Formula  Theory  Interfacial energy per unit area (γ_int) [J m-2]
Ge(100) covered by Mo3Ga  r²SCAN  1.27
LaSi on AlAs(110)  r²SCAN  -0.69
CdZnTe2(001) covered by TiSi2  r²SCAN  1.09
InP(100) covered by RhSn  r²SCAN  0.74
InAs(100) covered by ErBi  r²SCAN  -0.87
WRh3 on 4H-SiC(000-1)  r²SCAN  0.24
AlGaN2(0001) covered by YIn3  r²SCAN  0.49
Si(100) covered by Ni3Sn4  r²SCAN  0.82
TaRh3 on β-Ga2O3(100)  r²SCAN  2.06
Si(110) covered by ReO3  r²SCAN  -3.99
β-Ga2O3(-201) covered by Zr  r²SCAN  -5.60
PdSi on Si(110), with segregated Al  r²SCAN  0.79
3C-SiC(100) covered by MgPd  r²SCAN  0.90
AlN(10-10) covered by Ti3Sb  r²SCAN  1.44
InAs(110) covered by V  r²SCAN  0.182
Si(111) covered by TiSi2, with Ga segregation  r²SCAN  1.27
NiAs on N-terminated diamond(001)  r²SCAN  3.60
Si(110) covered by CoSi, with As segregation  r²SCAN  1.54
MoSi2 on diamond(111)  r²SCAN  3.71
Si(100) covered by La5Si3, with Ag segregation  r²SCAN  0.14
c-BN(110) covered by Nb4N5  r²SCAN  3.76
La on InAs(001)  r²SCAN  -4.65
Si(100) covered by VIr3  r²SCAN  -0.19
ZnO(0001) covered by PdSi  r²SCAN  -0.41